Calculated properties

HSE06 hybrid DFT gives BaCaSn (Pnma) a theoretical electronic band gap of 0.63 eV.